r2SCAN+rVV10 with HSE06 band edges run on Fm-3m LiI(110) on Imma Zn2SnO4(010) [spinel (110)], fit 2 finished: valence offset (film less substrate) = 1.17 eV, conduction offset (film less substrate) = 3.32 eV
r2SCAN+rVV10 with HSE06 band edges run on orthorhombic LaYO₃(100) grown on marcasite-type OsSb₂(010) finished: valence offset (film less substrate) = -2.07 eV, conduction offset (film less substrate) = 3.40 eV
r2SCAN+rVV10 with HSE06 band edges run on monoclinic BaBiO₃(111) grown on cubic GaN(110) finished: valence offset (film less substrate) = 0.344 eV, conduction offset (film less substrate) = -2.07 eV
r2SCAN+rVV10 with HSE06 band edges run on cubic TiPtGe(110) grown on monoclinic ZrS₃(001) finished: valence offset (film less substrate) = 1.45 eV, conduction offset (film less substrate) = 0.99 eV
r2SCAN+rVV10 with HSE06 band edges run on P-4m2 AlInP2(100) [zincblende (110)] on P63mc InN(11-20) finished: valence offset (film less substrate) = 0.991 eV, conduction offset (film less substrate) = 2.49 eV
r2SCAN+rVV10 with HSE06 band edges run on zinc-blende ZnTe(111)B grown on rhombohedral La₂GeI₂(0001) finished: valence offset (film less substrate) = 0.341 eV, conduction offset (film less substrate) = 1.74 eV
r2SCAN+rVV10 with HSE06 band edges run on tetragonal Ga₂Te₅(100) grown on tetragonal La₂O₂Te(101) finished: valence offset (film less substrate) = -1.29 eV, conduction offset (film less substrate) = -2.41 eV
r2SCAN+rVV10 with HSE06 band edges run on R-3c GaF3(10-14) on P3121 Te(10-10) finished: valence offset (film less substrate) = -6.91 eV, conduction offset (film less substrate) = 0.44 eV
r2SCAN+rVV10 with HSE06 band edges run on monoclinic HgCdO₂(100) grown on tetragonal SnO₂(110) finished: valence offset (film less substrate) = 1.92 eV, conduction offset (film less substrate) = 0.914 eV
r2SCAN+rVV10 with HSE06 band edges run on cubic NaCl(100) grown on cubic Cu₃TaSe₄(100) finished: valence offset (film less substrate) = -2.77 eV, conduction offset (film less substrate) = 1.52 eV
r2SCAN+rVV10 with HSE06 band edges run on I41/amd ScVO4(100) on P42/mnm TiO2(110) finished: valence offset (film less substrate) = -0.865 eV, conduction offset (film less substrate) = -0.100 eV
r2SCAN+rVV10 with HSE06 band edges run on cubic InP(110) grown on cubic CuI(110) finished: valence offset (film less substrate) = -0.173 eV, conduction offset (film less substrate) = -1.35 eV
r2SCAN+rVV10 with HSE06 band edges run on tetragonal Sr₃Ti₂O₇(001) grown on tetragonal CuBSe₂(101) finished: valence offset (film less substrate) = -0.71 eV, conduction offset (film less substrate) = 0.40 eV
r2SCAN+rVV10 with HSE06 band edges run on P42/mnm MgF2(100) on Cmcm TlI(010) finished: valence offset (film less substrate) = -5.84 eV
r2SCAN+rVV10 with HSE06 band edges run on stannite Cu₂CdSnTe₄(101) grown on orthorhombic CsPbBr₃(010) finished: valence offset (film less substrate) = 0.95 eV
r2SCAN+rVV10 with HSE06 band edges run on InSe(0001) (P6̄m2) grown on trigonal ZrS₂(0001) finished: valence offset (film less substrate) = 1.03 eV, conduction offset (film less substrate) = 0.458 eV
r2SCAN+rVV10 with HSE06 band edges run on cubic BaO(100) grown on cubic GaSb(100) finished: valence offset (film less substrate) = -2.85 eV, conduction offset (film less substrate) = -0.238 eV
r2SCAN+rVV10 run on chalcopyrite CuAlTe₂(110) grown on cubic InAs(110), fit 3 (remark: this method missed its lab check) finished: valence offset (film less substrate) = 0.25 eV, conduction offset (film less substrate) = 1.79 eV
r2SCAN+rVV10 with HSE06 band edges run on hexagonal BN(0001) grown on orthorhombic GeS(100) finished: valence offset (film less substrate) = -1.57 eV, conduction offset (film less substrate) = 2.26 eV
r2SCAN+rVV10 with HSE06 band edges run on hexagonal MoS₂(0001) grown on cubic BP(111)B finished: valence offset (film less substrate) = 0.36 eV, conduction offset (film less substrate) = -0.14 eV
r2SCAN+rVV10 with HSE06 band edges run on Fm-3m SrF2(111) on Cmc21 K2S3(110) finished: valence offset (film less substrate) = -4.90 eV, conduction offset (film less substrate) = 1.80 eV
r2SCAN+rVV10 with HSE06 band edges run on tetragonal CdSnP₂(101) grown on tetragonal CdSiAs₂(101) (remark: not checked against measurements) finished: valence offset (film less substrate) = -0.18 eV, conduction offset (film less substrate) = -0.43 eV
r2SCAN+rVV10 with HSE06 band edges run on R-3m AgInO2(01-12) on Fm-3m CaO(100) finished: valence offset (film less substrate) = 0.827 eV, conduction offset (film less substrate) = -2.87 eV
r2SCAN+rVV10 with HSE06 band edges run on tetragonal AgInS₂(101) grown on tetragonal MgSiAs₂(101), fit 2 (remark: this method missed its lab check) finished: valence offset (film less substrate) = 0.02 eV, conduction offset (film less substrate) = -0.28 eV
r2SCAN+rVV10 with HSE06 band edges run on fluorite CaF₂(110) grown on cubic ZnS(110) finished: valence offset (film less substrate) = -4.32 eV, conduction offset (film less substrate) = 1.77 eV
HSE06 run on cubic Si(110) grown on tetragonal Ga₂AsP(100) [zincblende (110)], fit 3 (remark: this method missed its lab check) finished: valence offset (film less substrate) = 0.06 eV, conduction offset (film less substrate) = -0.58 eV
r2SCAN+rVV10 with HSE06 band edges run on P-4m2 AlGaAs2(100) [zincblende (110)] on Fdd2 Au2O3(110) finished: valence offset (film less substrate) = 0.83 eV
r2SCAN+rVV10 with HSE06 band edges run on P4/nmm SnO(001) on Pnma SrSnO3(010) finished: valence offset (film less substrate) = 3.07 eV, conduction offset (film less substrate) = -0.26 eV
r2SCAN+rVV10 with HSE06 band edges run on pyrochlore Ca₂Ta₂O₇(100) grown on X₁-La₂SiO₅(100) finished: valence offset (film less substrate) = 0.62 eV, conduction offset (film less substrate) = -1.91 eV
r2SCAN+rVV10 with HSE06 band edges run on cubic CoAl₂O₄(111) grown on monoclinic Nb₂O₅(100) finished: valence offset (film less substrate) = 2.26 eV, conduction offset (film less substrate) = 3.24 eV
r2SCAN+rVV10 with HSE06 band edges run on hexagonal CaIn₂P₂(0001) grown on trigonal La₂O₃(0001) finished: valence offset (film less substrate) = 2.53 eV, conduction offset (film less substrate) = -1.60 eV
r2SCAN+rVV10 with HSE06 band edges run on pyrochlore La₂Zr₂O₇(110) grown on tetragonal CsN₃(112) finished: valence offset (film less substrate) = -0.541 eV, conduction offset (film less substrate) = -0.397 eV